ZnCrTiP3O12 in #161 was studied in r2SCAN+U, where its field gradient Vzz (Zn) equals -2.42 ×10²¹ V/m², its field gradient's asymmetry (Zn) equals 0.00, its quadrupole coupling size (Zn) equals 7.14 MHz, its highest NQR line (Zn) equals 2.14 MHz, its field gradient Vzz (Cr) equals 0.69 ×10²¹ V/m² and its field gradient's asymmetry (Cr) equals 0.00.
Within r2SCAN+rVV10, InAg3Ba2Sb4 in #115 is found to have a field gradient Vzz (Ba) of 1.46 ×10²¹ V/m², a field gradient's asymmetry (Ba) of 0.55, a quadrupole coupling size (Ba) of 8.31 MHz, a highest NQR line (Ba) of 4.35 MHz, a field gradient Vzz (In) of -7.13 ×10²¹ V/m² and a field gradient's asymmetry (In) of 0.00.
Within r²SCAN, ZrTiCr4 in P-3m1 is found to have a field gradient Vzz (Zr) of 0.64 ×10²¹ V/m², a field gradient's asymmetry (Zr) of 0.58, a quadrupole coupling size (Zr) of 2.73 MHz, a highest NQR line (Zr) of 0.775 MHz, a field gradient Vzz (Ti) of 0.25 ×10²¹ V/m² and a field gradient's asymmetry (Ti) of 0.41.
GaInBa2S5 in #36 was studied in r2SCAN+rVV10, where its field gradient Vzz (In) equals 4.44 ×10²¹ V/m², its field gradient's asymmetry (In) equals 0.31, its quadrupole coupling size (In) equals 82.9 MHz, its highest NQR line (In) equals 13.7 MHz, its field gradient Vzz (Ga) equals -4.53 ×10²¹ V/m² and its field gradient's asymmetry (Ga) equals 0.50.
NiZnMgF6 in #163 was studied in r2SCAN+U, where its field gradient Vzz (F) equals -7.84 ×10²¹ V/m² and its field gradient's asymmetry (F) equals 0.97.
GaCo2Ca2C in #71 was studied in r²SCAN, where its field gradient Vzz (Ca) equals 2.64 ×10²¹ V/m², its field gradient's asymmetry (Ca) equals 0.50, its quadrupole coupling size (Ca) equals 2.60 MHz, its highest NQR line (Ca) equals 0.543 MHz, its field gradient Vzz (Co) equals 4.64 ×10²¹ V/m² and its field gradient's asymmetry (Co) equals 0.65.
Within r2SCAN+U, beta-CrAsO4 is found to have a field gradient Vzz (Cr) of -6.29 ×10²¹ V/m², a field gradient's asymmetry (Cr) of 0.73, a quadrupole coupling size (Cr) of 22.8 MHz, a highest NQR line (Cr) of 12.4 MHz, a field gradient Vzz (As) of -5.50 ×10²¹ V/m² and a field gradient's asymmetry (As) of 0.47.
Sn4PdRh3La2 in #115 was studied in r²SCAN, where its field gradient Vzz (La) equals 4.39 ×10²¹ V/m², its field gradient's asymmetry (La) equals 0.36, its quadrupole coupling size (La) equals 21.8 MHz, its highest NQR line (La) equals 4.62 MHz, its field gradient Vzz (Pd) equals 5.48 ×10²¹ V/m² and its field gradient's asymmetry (Pd) equals 0.00.